{"formula": "MgFeAlO₄", "sg": "Imma", "xc": "TASK", "max. atomic spin moment ms [μ_B]": 4.177}
{"formula": "SrMoF₆", "sg": "Fm-3m", "xc": "PBEsol", "remark": "doubtful", "max. atomic spin moment ms [μ_B]": 1.234}
{"formula": "Sn2MnSe3S3", "sg": "Cm", "case": "+1% biaxial strain in the (001) plane", "xc": "r²SCAN+rVV10", "max. atomic spin moment ms [μ_B]": 3.378}
{"formula": "1T-Li₂NiO₂(0001) surface", "case": "14.8 Å film", "xc": "LAK", "max. atomic spin moment ms [μ_B]": 1.655}
{"formula": "CeAu6Si2", "sg": "P4/mmm", "xc": "HSE06", "max. atomic spin moment ms [μ_B]": 0.978}
{"formula": "YCr2AlO6", "sg": "R3", "xc": "TASK", "max. atomic spin moment ms [μ_B]": 3.068}
{"formula": "TiAl₂Cl₈", "sg": "C2/c", "xc": "rVV10", "max. atomic spin moment ms [μ_B]": 1.587}
{"formula": "BaMn₂Sb₂O", "sg": "P4/mmm", "case": "on the lattice of BaMn2As2O", "xc": "HSE06", "max. atomic spin moment ms [μ_B]": 4.013}